Formula; Symmetry; System; Functional; Remark; Result; lab value
orthorhombic Mg14GeTe16; Cmm2; -; r2SCAN+rVV10; -; ΔEf -0.90 eV/atom; -
tetragonal Na5Co2S5; I4mm; -; r2SCAN; -; "maximum sphere-projected spin moment 2.19 μB; average spin splitting in the highest 1 eV of occupied states 0.013 eV; average spin splitting within 1 eV above the conduction band minimum 0.002 eV; energy of the most stable non-altermagnetic spin configuration with respect to the most stable altermagnetic one 1.5 meV per magnetic atom"; -
CeAl; Cmcm; -; PBEsol; doubtful; mean distance d_avg of the 2 nearest atoms from the Al site 2.640 Å; -
trigonal Mn4Nb2O9; P-3c1; r2SCAN+rVV10 optimized structure; HSE06; on the structure from r²SCAN+rVV10, of the electrons alone, at long wavelengths; "index of refraction 2.19; refractive index anisotropy (Δn) 0.0802"; -
cubic Ba2YTaO6; -; H at an interstitial site, at the chemical potential limit most favorable to the defect; r2SCAN with HSE06 band edges; The perfect crystal gains by a distortion that a defect or a carrier set off in another calculation, so it is probably unstable at 0 K, and these numbers are for the undistorted form; ΔEf(q = -1) with the Fermi energy at the VBM 6.27 eV; -
β-PbO2; P42/mnm; +1.5% [100] uniaxial strain; B3LYP; doubtful; calculated Eg^dir 0.204 eV; -
orthorhombic CsS (011) on a tetragonal Zr3GeO8 (101) substrate; -; -; r2SCAN+rVV10 with HSE06 band edges; -; "ΔEv (CsS relative to Zr3GeO8) 2.07 eV; ΔEc (CsS relative to Zr3GeO8) -0.94 eV"; -
YSc2Sb; Cmcm; -; r2SCAN+rVV10; -; "5p-projected electron count per Sb site in the occupied bands 4.0; centre of gravity of the occupied Sb 5p states with respect to the Fermi energy -3.48 eV"; -
cubic BeCo2O4; Fd-3m; -; DD-r2SCANH; -; calculated electronic band gap 4.08 eV; -
AgCuZnF6; P-31c; -; r2SCAN; -; "energy above the hull (EAH) 17 meV/atom; cohesive energy per atom 3.41 eV/atom; D_calc 5.02 g/cm³"; -
Ba2CaSn2N2; P21/m; (10-1) surface; r2SCAN; -; E_vac − EF 2.11 eV; -
orthorhombic Na2Li2Ru7Ga2Al6; Cmcm; -; r2SCAN+rVV10; -; "D_calc 5.74 g/cm³; signed distance to the hull of all other phases (positive above) 24 meV/atom; cohesive energy per atom 4.76 eV/atom; density of states at the Fermi level 0.64 per eV per atom"; -
tetragonal Cu6TaVS8; P-4m2; -; r2SCAN; signs depend on the cell's orientation; "piezoelectric constant d15 -4.8 pC/N; piezoelectric constant d31 -2.5 pC/N"; -
hexagonal Zr6AlP2; P-62m; -; r2SCAN; -; "wavelength of the reflectance dip 460 nm; reflectance at the dip 43 %"; -
monoclinic Y4Al2O9; P21/c; -; r2SCAN; -; "ε∞ 3.46; ionic permittivity 9.79; index of refraction 1.86; refractive index anisotropy (Δn) 0.030; reflectance R (hν < Eg) 0.090; electronic polarisability 21.7 Å³ per formula unit"; Y4Al2O9 (phase not stated): refractive index = 1.76 (sputtered film, visible range)
SrBiF7; P21/m; at 300 K; r2SCAN; -; "phonon thermal conductivity (κph) 0.82 W/m·K; κ_lat without phonon-isotope scattering 0.82 W/m·K; κL at 100 nm grain size 0.79 W/m·K; lattice thermal diffusivity 0.32 mm²/s; CV/V 2.58 MJ/(m³ K); anharmonic phonon linewidth as a percentage of phonon frequency (weighted by heat capacity) 6.5"; -